Simulation summary

DFT-r2SCAN gives copper molybdenum oxide (Cu₃MoO₃) [C2/m] an enthalpy of formation of -1.1 eV per atom.
optB88-vdW gives the Sc-Mo-V compound ScMoV₄ [F4̄3m] an enthalpy of formation of 0.1 eV per atom.
DFT-r2SCAN gives the Sc-Cu-Ga-Al compound Sc₄CuGaAl₂ [R3̄m] an enthalpy of formation of -0.4 eV per atom.
DFT-r2SCAN gives CrGeON [Pmc2₁] an enthalpy of formation of -0.5 eV per atom.
r2SCAN+rVV10 predicts that lithium copper gallium telluride (LiCuGa₂Te₄) [I4̄] has an enthalpy of formation of -0.5 eV per atom.
DFT-r2SCAN gives manganese nickel sulfide (MnNi₃S₄) [P4̄3m] an enthalpy of formation of -0.5 eV per atom.
PET-OMat-S (machine-learned potential) predicts that kesterite-type Cu₂ZnSiS₄ has an enthalpy of formation of -0.6 eV per atom.
r2SCAN+rVV10 gives CdGa₄As₄S [I4̄] an enthalpy of formation of -0.4 eV per atom.
DFT-r2SCAN predicts that WAlCN [P6₃mc] has an enthalpy of formation of -0.5 eV per atom.
DFT (LDA) gives magnesium selenide (MgSe₂) [P3̄m1] an enthalpy of formation of -0.5 eV per atom.
DFT-r2SCAN gives the Ti-Pd-Pt compound Ti₂Pd₃Pt [Cmmm] an enthalpy of formation of -0.7 eV per atom.
r2SCAN+U gives indium vanadium oxide (InV₃O₈) [P1] an enthalpy of formation of -2.2 eV per atom.
r2SCAN+rVV10 predicts that rubidium neodymium erbium telluride (Rb₂NdErTe₄) [P2/m] has an enthalpy of formation of -1.6 eV per atom.
r2SCAN+rVV10 predicts that 2H-NbSe₂ has an enthalpy of formation of -1.0 eV per atom.
vdW-DF3-opt2 gives the Ca-Mg-Bi compound CaMg₂Bi₂ [P3̄m1] an enthalpy of formation of -0.6 eV per atom.
DFT (LDA) predicts that In₆NPAs₄ [Pm] has an enthalpy of formation of -0.1 eV per atom.
DFT-r2SCAN predicts that the Zn-Al compound Zn₆Al [P4/nbm] has an enthalpy of formation of 0.1 eV per atom.
DFT-r2SCAN gives Ti2ReB2 [P4/mbm] an enthalpy of formation of -0.9 eV per atom.
DFT (LDA) predicts that the Ta-Nb-Au compound Ta₂Nb₂Au [C2/m] (remark: doubtful: it includes the strain energy of another functional's geometry) has an enthalpy of formation of 0.0 eV per atom.
mBEEF predicts that strontium magnesium bismuth oxide (SrMg₂Bi₂O₈) [R3̄] (remark: doubtful: it includes the strain energy of another functional's geometry) has an enthalpy of formation of -1.8 eV per atom.
DFT-r2SCAN predicts that strontium silver germanide (SrAgGe) [P6̄m2] has an enthalpy of formation of -0.5 eV per atom.
r2SCAN+U gives nickel manganese oxide (Ni₇Mn₂₃O₄₀) [P1̄] an enthalpy of formation of -1.9 eV per atom.
DFT-r2SCAN gives the Hf-Cu-Zn compound HfCu₄Zn₄ [I4/mmm] an enthalpy of formation of -0.1 eV per atom.
DFT-r2SCAN gives YMg4Ni [Pmma] an enthalpy of formation of -0.1 eV per atom.